| crystal | space group | method | result |
|---|---|---|---|
| Ni9WSb2 | P4/mmm, no. 123 | r2SCAN meta-GGA | mean Bader charge (W) 0.83 e; mean Bader charge (Ni) -0.14 e; mean Bader charge (Sb) 0.22 e |
| Hf3CAs | Cmcm, no. 63 | r2SCAN meta-GGA | mean Bader charge (Hf) 1.38 e; mean Bader charge (C) -2.28 e; mean Bader charge (As) -1.85 e |
| In3Pt2Ba2 | C2/m, no. 12 | r2SCAN meta-GGA | mean Bader charge (Ba) 1.20 e; mean Bader charge (Pt) -1.34 e; mean Bader charge (In) 0.09 e |
| Sr2Ag2F7 | C2/m | r2SCAN meta-GGA | mean Bader charge (Ag) 1.02 e; mean Bader charge (Sr) 1.72 e; mean Bader charge (F) -0.78 e |
| Cu4EuAs2 | R-3m, no. 166 | r2SCAN meta-GGA | mean Bader charge (Eu) 1.35 e; mean Bader charge (Cu) 0.11 e; mean Bader charge (As) -0.89 e |
| C16H6F10N2 | P-1, no. 2 | r2SCAN+rVV10 | mean Bader charge (C) 0.55 e; mean Bader charge (H) 0.07 e; mean Bader charge (N) -1.25 e; mean Bader charge (F) -0.67 e |
| CuRu6Ta5 | Immm, no. 71 | r2SCAN meta-GGA | mean Bader charge (Ta) 1.28 e; mean Bader charge (Ru) -1.07 e; mean Bader charge (Cu) -0.03 e |
| Y4MgAg2Au | R-3m | r2SCAN meta-GGA | mean Bader charge (Y) 1.51 e; mean Bader charge (Mg) 0.32 e; mean Bader charge (Ag) -2.07 e; mean Bader charge (Au) -2.20 e |
| Bi2AgBa2 | C2/m, no. 12 | r2SCAN+rVV10 | mean Bader charge (Ba) 1.27 e; mean Bader charge (Ag) -0.40 e; mean Bader charge (Bi) -1.07 e |
| Mn5NbTa4 | P4/mmm, no. 123 | r2SCAN meta-GGA | mean Bader charge (Ta) 0.74 e; mean Bader charge (Nb) 0.76 e; mean Bader charge (Mn) -0.74 e |
| IrCoCrMo | Pmmm, no. 47 | r2SCAN meta-GGA | mean Bader charge (Mo) 0.59 e; mean Bader charge (Cr) 0.75 e; mean Bader charge (Co) -0.11 e; mean Bader charge (Ir) -1.23 e |
| FeAsS | Pmn21, no. 31 | r2SCAN meta-GGA | mean Bader charge (Fe) 0.61 e; mean Bader charge (As) 0.03 e; mean Bader charge (S) -0.64 e |
| ZrHf2Sc3N6 | C2/m, no. 12 | r2SCAN meta-GGA | mean Bader charge (Sc) 1.78 e; mean Bader charge (Hf) 2.17 e; mean Bader charge (Zr) 2.05 e; mean Bader charge (N) -1.96 e |
| CrAu2FeS4 | P-3m1, no. 164 | r2SCAN meta-GGA | mean Bader charge (Fe) 1.01 e; mean Bader charge (Au) 0.18 e; mean Bader charge (Cr) 1.41 e; mean Bader charge (S) -0.69 e |
| PdCr2Ta4Se12 | C2/m | r2SCAN+rVV10 | mean Bader charge (Pd) 0.10 e; mean Bader charge (Cr) 1.02 e; mean Bader charge (Ta) 1.71 e; mean Bader charge (Se) -0.75 e |
| CuAgY2O4 | P-6m2, no. 187 | r2SCAN meta-GGA | mean Bader charge (Ag) 0.48 e; mean Bader charge (Y) 2.23 e; mean Bader charge (Cu) 0.55 e; mean Bader charge (O) -1.37 e |
| MnY6Sb2 | P-62m, no. 189 | r2SCAN+rVV10 | mean Bader charge (Y) 1.21 e; mean Bader charge (Mn) -2.87 e; mean Bader charge (Sb) -2.19 e |
| ZrCr5P3 | P21/m | r2SCAN meta-GGA | mean Bader charge (Zr) 1.62 e; mean Bader charge (Cr) 0.63 e; mean Bader charge (P) -1.59 e |
| Ga9Ni3Sc2 | C2/c, no. 15 | r2SCAN meta-GGA | mean Bader charge (Sc) 1.46 e; mean Bader charge (Ni) -0.58 e; mean Bader charge (Ga) -0.13 e |
| OsLa6I10 | P-1, no. 2 | r2SCAN+rVV10 | mean Bader charge (La) 1.57 e; mean Bader charge (Os) -2.57 e; mean Bader charge (I) -0.69 e |
| GaZn5Pt6 | Immm, no. 71 | r2SCAN meta-GGA | mean Bader charge (Pt) -0.70 e; mean Bader charge (Zn) 0.67 e; mean Bader charge (Ga) 0.88 e |
| Pd8Ca | I4/mmm, no. 139 | r2SCAN meta-GGA | mean Bader charge (Ca) 1.31 e; mean Bader charge (Pd) -0.16 e |
| In2MgS4 | P-1, no. 2 | r2SCAN+rVV10 | mean Bader charge (Mg) 1.69 e; mean Bader charge (In) 1.37 e; mean Bader charge (S) -1.11 e |
| C16H8BrClF3NO | P-1 | r2SCAN+rVV10 | mean Bader charge (F) -0.68 e |
| TaPtCuO6 | P42nm, no. 102 | r2SCAN+U | mean Bader charge (Cu) 1.41 e; mean Bader charge (Pt) 1.83 e; mean Bader charge (Ta) 3.04 e; mean Bader charge (O) -1.05 e |
| UCuI6 | C2, no. 5 | r2SCAN+U+rVV10 | mean Bader charge (Cu) 0.38 e; mean Bader charge (U) 1.96 e; mean Bader charge (I) -0.39 e |
| Bi2Mg | Cmcm, no. 63 | r2SCAN+rVV10 | mean Bader charge (Mg) 1.45 e; mean Bader charge (Bi) -0.73 e |
| Cu3RhZr4 | R-3m, no. 166 | r2SCAN meta-GGA | mean Bader charge (Zr) 1.36 e; mean Bader charge (Rh) -2.02 e; mean Bader charge (Cu) -1.14 e |
| Al3Zr5Hf | P63/mcm, no. 193 | r2SCAN meta-GGA | mean Bader charge (Hf) 0.46 e; mean Bader charge (Zr) 0.66 e; mean Bader charge (Al) -1.26 e |
| ZnRuCrNb | F-43m, no. 216 | r2SCAN meta-GGA | mean Bader charge (Nb) 0.87 e; mean Bader charge (Cr) 0.41 e; mean Bader charge (Ru) -1.18 e; mean Bader charge (Zn) -0.10 e |
| Zn2SiO4-III | Pnma | r2SCAN meta-GGA | mean Bader charge (Zn) 1.36 e; mean Bader charge (Si) 3.31 e; mean Bader charge (O) -1.51 e |
| Bi2Sr6NSe | P21/c, no. 14 | r2SCAN+rVV10 | mean Bader charge (Sr) 1.33 e; mean Bader charge (Bi) -2.17 e; mean Bader charge (N) -2.06 e; mean Bader charge (Se) -1.59 e |